Computed values

compound, symmetry, theory, remark, result
cubic calcium metagermanate perovskite, #221, GGA-PBEsol, without LO-TO splitting, top zone-centre optical mode 691 1/cm
Gd2TiO5, P21/c, r²SCAN, -, gadolinium 5d occupation number per atom 1.2; occupied Gd 5d band centre relative to the VBM -2.24 eV; gadolinium 4f occupation number per atom 7.1; occupied Gd 4f band centre relative to the VBM -1.91 eV; titanium 3d occupation number per atom 2.1; occupied Ti 3d band centre relative to the VBM -2.46 eV